DFT results

Formula	Symmetry	Case	Theory	Remark	Result
YIn2GaAl3N7	No. 8	-	optPBE-vdW	doubtful: it includes the strain energy of another functional's geometry	energy relative to the composition-weighted average of In3GaAl3N7 and Y3GaAl3N7 in their Cm forms -2.953 meV per atom
Na2CaPaF8	No. 119	-	r2SCAN	-	calculated band-gap energy 0.84 eV
MgSnO3	P21/m	-	G0W0+BSE	-	Eb (lowest direct exciton) 0.548 eV; EX (lowest bright state) 3.510 eV; refractive index at 589 nm including excitonic effects 1.858
LaFeSi	P4/nmm	no spin	r2SCAN	-	mass density 6.13 g/cm^3; energy of cohesion 4.85 eV/atom; electronic density of states at the Fermi level N(EF) 0.987 per eV per atom
(110)-oriented Y3PdAg2 surface	No. 123	5.0-Å-thick slab	optB86b-vdW	doubtful: it includes the strain energy of another functional's geometry	specific surface energy 1.16 J/m^2
bilayer PbSb2Te4	-	-	r2SCAN+rVV10	this method failed a lab check: work of separation	energy per unit area required to separate the layers 0.319 J/m^2
ScAl7	Fm-3m	-	r2SCAN	-	shear modulus 42.8 GPa; elastic modulus (E) 111 GPa; Poisson ratio 0.29; mass density 2.91 g/cm^3; modulus of hydrostatic compression 89.5 GPa; universal anisotropy index (5G_V/GR + KV/KR − 6) 0.01
CaSnI	No. 166	-	r2SCAN+rVV10	-	energy spacing of the two uppermost valence bands 0.49 eV
mitrofanovite Pt3Te4	-	spin-orbit: if heavy	the Boltzmann equation for a metal (on r2SCAN's electron-phonon coupling, with PBEsol's spin-orbit correction)	-	phonon-limited electrical resistivity at 300 K (r2SCAN, including any spin-orbit correction) 23.19 uOhm cm; electrical resistivity due to phonon scattering at 300 K along the least resistive direction 17.54 uOhm cm; ρ_max/ρ_min over crystal directions 3.71; electron MFP at 300 K (r²SCAN, incl. SOC correction if any) 10.2 nm; Drude momentum relaxation time of electrons at 300 K in r2SCAN, with any spin-orbit coupling correction included 14.8 fs; ρ(300 K) for 8 nm × 8 nm wire (r2SCAN, SOC-corrected where applicable) 35.5 uOhm cm
trirutile Ta2VO6	-	-	r2SCAN+U	-	mean coefficient of linear thermal expansion at 200 K 3.1 10⁻⁶/K; mean coefficient of linear thermal expansion at 300 K 4.1 10⁻⁶/K; mean coefficient of linear thermal expansion at 400 K 4.7 10⁻⁶/K; mean coefficient of linear thermal expansion at 500 K 5.0 10⁻⁶/K; mean coefficient of linear thermal expansion at 700 K 5.4 10⁻⁶/K; mean coefficient of linear thermal expansion at 1000 K 5.6 10⁻⁶/K
defect chalcopyrite cobalt thiogallate	-	300 K	r2SCAN	-	cubic-to-harmonic force ratio in percent at classical thermal displacements 17; percentage share of four-phonon interactions in the scattering of heat-conducting phonons 6; coherences' conductivity κC as a percentage of total lattice thermal conductivity 0.00
C8H10P2	No. 14	under 2 GPa	HSE06+D3(BJ)	-	calculated Eg (direct) 4.185 eV